Computed values

When RuSbAs in Pmn21 is calculated with HSE06, the calculated minimum vertical gap between the valence and conduction bands is 0.97 eV, the calculated E_g^SOC is 0.58 eV and the calculated minimum direct band gap with spin-orbit coupling is 0.87 eV.
When RbNaAg₂Cl₄ in I222, orthorhombic is calculated with r2SCAN+rVV10, the calculated minimum vertical gap between the valence and conduction bands is 2.85 eV.
When Ac₂Hf₂O₇ in Fd3̄m, cubic is calculated with HSE06, the calculated minimum vertical gap between the valence and conduction bands is 5.95 eV.
We ran HSE06 on Ba₃YPtRuO₉ in C2/m, monoclinic and found that its calculated minimum vertical gap between the valence and conduction bands is 1.68 eV.
We ran HSE06 on V(BF4)2 in C2/c and found that its calculated minimum vertical gap between the valence and conduction bands is 5.28 eV.
We ran HSE06 on MgCdZnAs2 in I41/acd and found that its calculated minimum vertical gap between the valence and conduction bands is 0.97 eV.
When calcite-type MnCO₃ is calculated with HSEsol, the calculated minimum vertical gap between the valence and conduction bands is 5.37 eV.
We ran HSE06 on KDySe₂ in R3̄m, rhombohedral (remark: 4f levels left out) and found that its calculated minimum vertical gap between the valence and conduction bands is 3.58 eV.
When V(PO4)(OH) in P-1 is calculated with r2SCAN+U, the calculated minimum vertical gap between the valence and conduction bands is 1.24 eV.
In the lab, HgGa2Se4 (I-4) shows a smallest direct gap of 1.95 eV (thiogallate, 300 K, optical). When defect chalcopyrite HgGa₂Se₄ in I4̄, tetragonal (geometry from r2SCAN plus rVV10 nonlocal correlation) is calculated with evGW0, the calculated minimum vertical gap between the valence and conduction bands is 2.24 eV.
When NaSrScF₆ in P3̄1c, trigonal is calculated with HSE06, the calculated minimum vertical gap between the valence and conduction bands is 9.40 eV and the calculated E_g^SOC is 9.36 eV.
We ran HSE06 on BaMnO2I in Cmcm and found that its calculated minimum vertical gap between the valence and conduction bands is 3.97 eV and its calculated E_g^SOC is 3.64 eV.
We ran HSE06 on Cu₂B₂Se₃S in C2, monoclinic and found that its calculated minimum vertical gap between the valence and conduction bands is 2.36 eV and its calculated E_g^SOC is 2.34 eV.
We ran HSE06 on Li₂S₂O₇ in Pnma, orthorhombic and found that its calculated minimum vertical gap between the valence and conduction bands is 7.86 eV.
We ran r2SCAN+rVV10 on Na₂LiAsBr₆ in R3, rhombohedral and found that its calculated minimum vertical gap between the valence and conduction bands is 3.51 eV.
We ran PBE0 on Ba₃Cr₂O₈ in R3̄m, rhombohedral and found that its calculated minimum vertical gap between the valence and conduction bands is 2.97 eV.
When Cs₂TaF₇ in C2/c, monoclinic is calculated with HSE06, the calculated minimum vertical gap between the valence and conduction bands is 7.73 eV, the calculated E_g^SOC is 7.68 eV and the calculated minimum direct band gap with spin-orbit coupling is 7.68 eV.
We ran HSE06 on Zn₂HfF₈ in C2/m, monoclinic and found that its calculated minimum vertical gap between the valence and conduction bands is 7.55 eV, its calculated E_g^SOC is 7.20 eV and its calculated minimum direct band gap with spin-orbit coupling is 7.54 eV.
We ran HSE06 on LaMgB₃O₇ in Cmme, orthorhombic and found that its calculated minimum vertical gap between the valence and conduction bands is 6.10 eV and its calculated E_g^SOC is 6.09 eV.
We ran HSE06 on Sr₃Cu₂O₄Cl₂ in I4/mmm, tetragonal and found that its calculated minimum vertical gap between the valence and conduction bands is 3.39 eV.
We ran HSE06 on Sc₂HfO₅ in C2/c, monoclinic and found that its calculated minimum vertical gap between the valence and conduction bands is 5.96 eV.
When Bi₁₄CrO₂₄ in P1, triclinic is calculated with HSE06, the calculated minimum vertical gap between the valence and conduction bands is 3.62 eV, the density ρ is 8.35 g cm⁻³ and the energy above the convex hull of competing phases is -4 meV atom⁻¹.
When SrLa₂Ga₂ZrN₆ in Cc, monoclinic is calculated with HSE06, the calculated minimum vertical gap between the valence and conduction bands is 3.00 eV and the calculated E_g^SOC is 2.99 eV.
We ran HSE06 on TlSrCl3 in Cmcm and found that its calculated minimum vertical gap between the valence and conduction bands is 5.14 eV, its calculated E_g^SOC is 4.69 eV and its calculated minimum direct band gap with spin-orbit coupling is 4.93 eV.
As measured, CdIn2O4 (Fd-3m) has a density of 6.92 g/cm³ (spinel, powder). When spinel CdIn₂O₄ is calculated with HSE06, the calculated minimum vertical gap between the valence and conduction bands is 2.62 eV, the calculated E_g^SOC is 2.54 eV, the density ρ is 6.95 g cm⁻³ and the energy above the convex hull of competing phases is -37 meV atom⁻¹.
When C₂₆H₂₄N₆O₈ in P1̄, triclinic is calculated with HSE06, the calculated minimum vertical gap between the valence and conduction bands is 3.31 eV and the calculated E_g^SOC is 3.31 eV.
We ran HSE06 on GeS₂ in I4̄2d, tetragonal and found that its calculated minimum vertical gap between the valence and conduction bands is 3.85 eV.
When Sr₃(AsO₄)₂ in R3̄m, rhombohedral is calculated with HSE06, the calculated minimum vertical gap between the valence and conduction bands is 6.21 eV.
We ran HSE06 on Na₄LiCoF₈ in Cmmm, orthorhombic and found that its calculated minimum vertical gap between the valence and conduction bands is 4.11 eV.
We ran r2SCAN+rVV10 on VTe in P4/nmm and found that its calculated minimum vertical gap between the valence and conduction bands is 0.23 eV and its calculated E_g^SOC is 0.22 eV.
When K₄TlCl₅ in Immm, orthorhombic is calculated with HSE06, the calculated minimum vertical gap between the valence and conduction bands is 4.87 eV, the calculated E_g^SOC is 4.38 eV and the calculated minimum direct band gap with spin-orbit coupling is 4.43 eV.
When Ge7F16 in Cc is calculated with HSE06, the calculated minimum vertical gap between the valence and conduction bands is 5.81 eV and the calculated E_g^SOC is 5.78 eV.